Compound  Space group  Case  Theory  Remark  Result
Mg₂VN₃  Cmc2₁  point defect Li_Mg, in the growth that favours it most  r2SCAN with HSE06 band edges  further charges may be stable  E_f(q = 0, EF = E_VBM) 2.53 eV; E_f(q = -1, EF = E_VBM) 2.97 eV
ScSiSe₃  R3̄  point defect Hᵢ, in the growth that favours it most  r2SCAN+rVV10 with HSE06 band edges  -  E_f(q = +1, EF = E_VBM) 0.36 eV; E_f(q = 0, EF = E_VBM) 1.96 eV; E_f(q = -1, EF = E_VBM) 2.88 eV
clinosafflorite (CoAs₂)  -  point defect V_As, site 4e at 0.16 0.13 0.83, in the growth that favours it most  r2SCAN with HSE06 band edges  further charges may be stable  E_f(q = 0, EF = E_VBM) 2.54 eV; E_f(q = -1, EF = E_VBM) 2.54 eV; E_f(q = -2, EF = E_VBM) 2.98 eV
3R-InSe  -  point defect Hᵢ, in the growth that favours it most  r2SCAN+rVV10 with HSE06 band edges  -  E_f(q = 0, EF = E_VBM) 2.23 eV; E_f(q = -1, EF = E_VBM) 2.55 eV
yttrium aluminium monoclinic (Y₄Al₂O₉)  -  point defect F_O, site 4e at 0.19 0.0 0.61, in the growth that favours it most  r2SCAN with HSE06 band edges  further charges may be stable  E_f(q = +1, EF = E_VBM) -4.31 eV; E_f(q = -1, EF = E_VBM) 7.66 eV
BaTa₂V₂O₁₁  R3̄m  point defect v_O, site 9d at 0.5 0 0.5, in the growth that favours it most  r2SCAN with HSE06 band edges  further charges may be stable; By its imaginary polar vibration the perfect crystal would distort at 0 K, and these numbers are for the undistorted form  E_f(q = +2, EF = E_VBM) -4.09 eV; E_f(q = +1, EF = E_VBM) -0.85 eV
In4Se3  Pnnm  As on Se's site, site 4g at 0.35 0.1 0, in the growth that favours it most  r2SCAN+rVV10 with HSE06 band edges  -  E_f(q = 0, EF = E_VBM) 0.83 eV; E_f(q = -1, EF = E_VBM) 0.84 eV
Si2ON2  Cmc21  Si vacancy, in the growth that favours it most  r2SCAN with HSE06 band edges  further charges may be stable  E_f(q = +1, EF = E_VBM) 9.20 eV; E_f(q = 0, EF = E_VBM) 10.40 eV; E_f(q = -1, EF = E_VBM) 13.06 eV; E_f(q = -2, EF = E_VBM) 15.63 eV; E_f(q = -3, EF = E_VBM) 19.78 eV; E_f(q = -4, EF = E_VBM) 24.21 eV
Pd(IO₃)₂  Pbca  point defect S_O, site 8c at 0.12 0.68 0.61, in equilibrium with the phases into which the crystal would decompose  r2SCAN+rVV10 with HSE06 band edges  -  E_f(q = 0, EF = E_VBM) 5.93 eV
MgTi₂O₂(PO₄)₂  P2₁/c  point defect V_O, site 4e at 0.23 0.16 1.0, in the growth that favours it most  r2SCAN with HSE06 band edges  further charges may be stable  E_f(q = +2, EF = E_VBM) -5.63 eV; E_f(q = +1, EF = E_VBM) -2.04 eV
defect chalcopyrite CdAl2Te4  I-4  Te vacancy, in the growth that favours it most  r2SCAN+rVV10 with HSE06 band edges  -  E_f(q = +2, EF = E_VBM) 0.46 eV; E_f(q = 0, EF = E_VBM) 1.94 eV; E_f(q = -1, EF = E_VBM) 3.44 eV; E_f(q = -2, EF = E_VBM) 5.33 eV
rhombohedral BiAlO₃  R3c  point defect Alᵢ, in the growth that favours it most  r2SCAN with HSE06 band edges  further charges may be stable  E_f(q = +3, EF = E_VBM) -2.37 eV
ordered CuAlTe₁.₅S₀.₅  C2  point defect N_S, in the growth that favours it most  r2SCAN+rVV10 with HSE06 band edges  -  E_f(q = 0, EF = E_VBM) 2.71 eV; E_f(q = -1, EF = E_VBM) 2.76 eV
ZnSnSb2  I-42d  interstitial H, in the growth that favours it most  r2SCAN+rVV10 with HSE06 band edges  -  E_f(q = +1, EF = E_VBM) 1.49 eV; E_f(q = -1, EF = E_VBM) 2.18 eV
NdPS  Pnma  point defect Hᵢ, in the growth that favours it most  r2SCAN with HSE06 band edges  -  E_f(q = +1, EF = E_VBM) 0.55 eV; E_f(q = 0, EF = E_VBM) 1.29 eV; E_f(q = -1, EF = E_VBM) 2.60 eV
ZrS₃  Cmcm  point defect P_S, site 8g at 0.2 0.91 0.25, in the growth that favours it most  r2SCAN+rVV10 with HSE06 band edges  -  E_f(q = +3, EF = E_VBM) 0.29 eV; E_f(q = +2, EF = E_VBM) 0.50 eV; E_f(q = +1, EF = E_VBM) 0.78 eV; E_f(q = 0, EF = E_VBM) 1.50 eV; E_f(q = -1, EF = E_VBM) 2.69 eV
Cu2HfSe3  C2/m  interstitial Cu, in the growth that favours it most  r2SCAN with HSE06 band edges  -  E_f(q = +1, EF = E_VBM) -0.07 eV; E_f(q = 0, EF = E_VBM) 1.14 eV
ordered CaMgGe₀.₅Si₀.₅  P4mm  point defect B_Si, in the growth that favours it most  r2SCAN with HSE06 band edges  -  E_f(q = 0, EF = E_VBM) 1.91 eV; E_f(q = -1, EF = E_VBM) 1.92 eV
antifluorite Be₂C  -  point defect Al_Be, in the growth that favours it most  r2SCAN with HSE06 band edges  -  E_f(q = +1, EF = E_VBM) 0.62 eV; E_f(q = 0, EF = E_VBM) 2.52 eV
wurtzite BP  P63mc  interstitial H, in the growth that favours it most  r2SCAN with HSE06 band edges  further charges may be stable  E_f(q = +1, EF = E_VBM) 2.71 eV; E_f(q = 0, EF = E_VBM) 3.47 eV; E_f(q = -1, EF = E_VBM) 4.21 eV
AgCuS  Pnma  point defect F_S, in the growth that favours it most  r2SCAN with HSE06 band edges  -  E_f(q = +1, EF = E_VBM) 1.01 eV; E_f(q = -1, EF = E_VBM) 2.31 eV
PdGeSeS2  C2/m  Se vacancy, in the growth that favours it most  r2SCAN+rVV10 with HSE06 band edges  further charges may be stable  E_f(q = 0, EF = E_VBM) 1.58 eV; E_f(q = -1, EF = E_VBM) 3.17 eV; E_f(q = -2, EF = E_VBM) 4.96 eV
Cu₁₀Te₄S₁₃  Cm  point defect Cu_Te, site 2a at 0.21 0 0.53, in the growth that favours it most  r2SCAN with HSE06 band edges  -  E_f(q = -2, EF = E_VBM) 3.01 eV; E_f(q = -3, EF = E_VBM) 4.61 eV
Mg2SnSiAs4  I-4  Al on Si's site, in the growth that favours it most  r2SCAN+rVV10 with HSE06 band edges  -  E_f(q = +1, EF = E_VBM) 1.27 eV; E_f(q = 0, EF = E_VBM) 1.21 eV; E_f(q = -1, EF = E_VBM) 1.27 eV